Calculated properties

compound, symmetry, system, theory, remark, result
fergusonite LuNbO4, -, "+2.4% strain along [100], no Poisson relaxation", r2SCAN meta-GGA, -, minimum optical phonon frequency ω_min at the Γ point (imaginary modes negative) 108.1 cm-1; average high-frequency dielectric constant 4.559; isotropically averaged refractive index n(λ → ∞) 2.135
4H-Ge, -, "W_Ge center (site 2 of 2), sublattice concentration 1/32", r2SCAN meta-GGA, -, cell parameter a 4.013 angstrom; unit cell dimension c 13.18 angstrom; average of the 4 shortest interatomic distances from the doping site 2.485 angstrom; change in cell volume per atom 0.794 %
"GaAs (111)A covered by BaAgSb (0001), coincidence cell 2", -, -, r2SCAN+rVV10, -, work of separation per unit area 0.872 J/m²; shortest interatomic distance across the interface 2.63 angstrom; interface dipole potential -3.02 eV
orthorhombic CrGaSe3, Cmc2_1, -, optB88-vdW, -, largest local magnetic moment (spin contribution) 2.977 μB
rhombohedral Ba3CdO6Ru, R-3c, -, r2SCAN meta-GGA, -, calculated smallest direct gap 0.37 eV
tetragonal CsCuNa2S2, I4/mmm, -, r2SCAN+rVV10, -, conduction-band effective mass 0.37 m_e
monoclinic FeLi4O6Zr, C2, -, r2SCAN+U, -, conduction-band effective mass 4.30 m_e
trigonal CuF6MgNa, P312, -, r2SCAN meta-GGA, -, electron DOS mass m_de 28 m_e; N_c at 300 K 3.8e+21 per cm³; gap to the next-higher conduction band in the same spin channel 0.01 eV; hole effective mass m_h* 34 m_e; hole density-of-states effective mass 29 m_e; effective density of states for holes at T = 300 K 3.9e+21 per cm³
triclinic C18H15N3O, P-1, -, r2SCAN+rVV10, -, number of 2p electrons per nitrogen atom in filled states 3.1; centre of gravity of the occupied N 2p states with respect to the top of the valence band -6.22 eV
K2NaAlO3, Cmme, -, r2SCAN meta-GGA, -, rms displacement of Al along the a axis at 298 K 0.069 angstrom; square root of the b-axis mean-square displacement of Al at 298 K 0.078 angstrom; Al c-axis RMS displacement at 298 K 0.069 angstrom; rms displacement of O along the a axis at 298 K 0.103 angstrom; square root of the b-axis mean-square displacement of O at 298 K 0.100 angstrom; O c-axis RMS displacement at 298 K 0.096 angstrom
monoclinic FeGaPt3, C2/c, -, r2SCAN meta-GGA, -, calculated band gap in the presence of spin-orbit coupling 0.00 eV
orthorhombic AlMoO4Zn, Cmcm, -, r2SCAN+U, -, maximum local spin magnetic moment μ_spin within a sphere 1.75 μB; ΔE (lowest non-altermagnetic order minus lowest altermagnetic order) -0.5 meV per magnetic atom
rhombohedral LaMg8Sb6, R-3, -, r2SCAN+rVV10, -, La 5d partial density of states at the Fermi level per eV per La atom 0.90; La 4f partial density of states at the Fermi level per eV per La atom 0.024; Sb 5s partial density of states at the Fermi level per eV per Sb atom 0.008; Sb 5p partial density of states at the Fermi level per eV per Sb atom 0.042
triclinic InO6RhV, P-1, -, r2SCAN meta-GGA, the magnetic order is undecided, maximum local moment m_max 0.39 μB; J_s 0.06 T; spin polarization ratio at the Fermi energy (absolute value) 16 %; energetic preference for ferromagnetism over the lowest-lying alternative ordering -3 meV per magnetic atom
Te (10-10) covered by FeNi3 (110), -, -, r2SCAN+rVV10, -, shortest interatomic distance across the interface 2.44 angstrom; interface dipole potential -0.19 eV
tetragonal Ag2F2Pb2SeTe, P4mm, -, DFT (PBEsol), -, minimum optical phonon frequency ω_min at the Γ point (imaginary modes negative) 35.62 cm-1